Calculated properties

Crystal & Symmetry & Functional & Result \\
\hline
CaNiSi & C2/m, No. 12 & r2SCAN & field gradient Vzz (Ca) -1.61 ×10²¹ V/m²; field gradient's asymmetry (Ca) 0.72; quadrupole coupling size (Ca) 1.59 MHz; highest NQR line (Ca) 0.322 MHz; field gradient Vzz (Ni) -2.49 ×10²¹ V/m²; field gradient's asymmetry (Ni) 0.12 \\
AlNa$_3$Sb$_4$Sr$_3$ & P6$_3$mc, No. 186 & r2SCAN+rVV10 & field gradient Vzz (Na) -0.87 ×10²¹ V/m²; field gradient's asymmetry (Na) 0.98; quadrupole coupling size (Na) 2.19 MHz; highest NQR line (Na) 1.26 MHz; field gradient Vzz (Sr) -2.12 ×10²¹ V/m²; field gradient's asymmetry (Sr) 0.98 \\
Ba$_4$Sb$_4$Si & P4$_2$/nmc, No. 137 & r2SCAN+rVV10 & field gradient Vzz (Sb) 35.4 ×10²¹ V/m²; field gradient's asymmetry (Sb) 0.27; quadrupole coupling size (Sb) 465 MHz; highest NQR line (Sb) 138 MHz \\
BiLu$_3$O$_3$ & C2/m, No. 12 & r2SCAN & field gradient Vzz (Bi) 9.04 ×10²¹ V/m²; field gradient's asymmetry (Bi) 0.41; quadrupole coupling size (Bi) 92.3 MHz; highest NQR line (Bi) 15.2 MHz \\
AcH$_4$Ir & C2/c, No. 15 & r2SCAN & field gradient Vzz (Ac) 10.5 ×10²¹ V/m² \\
AlBNb$_4$ & P4/mcc, No. 124 & r2SCAN & field gradient Vzz (Nb) 5.01 ×10²¹ V/m²; field gradient's asymmetry (Nb) 0.52; quadrupole coupling size (Nb) 38.7 MHz; highest NQR line (Nb) 6.31 MHz; field gradient Vzz (Al) 0.83 ×10²¹ V/m²; field gradient's asymmetry (Al) 0.00 \\
CuTa$_3$ & Cmmm, No. 65 & r2SCAN & field gradient Vzz (Cu) -4.25 ×10²¹ V/m²; field gradient's asymmetry (Cu) 0.59; quadrupole coupling size (Cu) 22.6 MHz; highest NQR line (Cu) 11.9 MHz \\
C$_{12}$H$_9$NO$_4$S$_2$ & P-1, No. 2 & r2SCAN+rVV10 & field gradient Vzz (N) -10.5 ×10²¹ V/m²; field gradient's asymmetry (N) 0.30; quadrupole coupling size (N) 5.18 MHz; highest NQR line (N) 4.28 MHz \\
BrCl$_2$Na$_3$ & P-3m1, No. 164 & r2SCAN & field gradient Vzz (Br) 3.16 ×10²¹ V/m²; field gradient's asymmetry (Br) 0.00; quadrupole coupling size (Br) 23.6 MHz; highest NQR line (Br) 11.8 MHz; field gradient Vzz (Cl) -0.68 ×10²¹ V/m²; field gradient's asymmetry (Cl) 0.00 \\
Lu$_6$Mn$_{23}$ & Fm-3m, No. 225 & r2SCAN & field gradient Vzz (Lu) 11.0 ×10²¹ V/m²; field gradient's asymmetry (Lu) 0.00; quadrupole coupling size (Lu) 925 MHz; highest NQR line (Lu) 198 MHz \\
CaSrTe$_4$Y$_2$ & P2/m, No. 10 & r2SCAN+rVV10 & field gradient Vzz (Sr) -0.31 ×10²¹ V/m²; field gradient's asymmetry (Sr) 0.64; quadrupole coupling size (Sr) 2.29 MHz; highest NQR line (Sr) 0.369 MHz; field gradient Vzz (Ca) -0.07 ×10²¹ V/m²; field gradient's asymmetry (Ca) 0.42 \\
AuCu$_2$Y$_5$ & I4/mcm, No. 140 & r2SCAN & field gradient Vzz (Cu) 5.50 ×10²¹ V/m²; field gradient's asymmetry (Cu) 0.88; quadrupole coupling size (Cu) 29.2 MHz; highest NQR line (Cu) 16.4 MHz \\
Bi$_2$CaZn & P4/nmm, No. 129 & r2SCAN+rVV10 & field gradient Vzz (Ca) 0.28 ×10²¹ V/m²; field gradient's asymmetry (Ca) 0.00; quadrupole coupling size (Ca) 0.278 MHz; highest NQR line (Ca) 0.060 MHz; field gradient Vzz (Zn) -1.50 ×10²¹ V/m²; field gradient's asymmetry (Zn) 0.00 \\
Au$_4$CuTi & Pmmm, No. 47 & r2SCAN & field gradient Vzz (Ti) -1.86 ×10²¹ V/m²; field gradient's asymmetry (Ti) 0.29; quadrupole coupling size (Ti) 11.1 MHz; highest NQR line (Ti) 2.36 MHz; field gradient Vzz (Cu) 0.79 ×10²¹ V/m²; field gradient's asymmetry (Cu) 0.03 \\
AgHf$_2$N & Cmcm, No. 63 & r2SCAN & field gradient Vzz (Ag) 11.2 ×10²¹ V/m²; field gradient's asymmetry (Ag) 0.08; field gradient Vzz (N) -0.37 ×10²¹ V/m²; field gradient's asymmetry (N) 0.08; quadrupole coupling size (N) 0.183 MHz; highest NQR line (N) 0.141 MHz \\
YScZn4 & Immm & r2SCAN & field gradient Vzz (Zn) 7.30 ×10²¹ V/m²; field gradient's asymmetry (Zn) 0.04; quadrupole coupling size (Zn) 21.5 MHz; highest NQR line (Zn) 6.46 MHz \\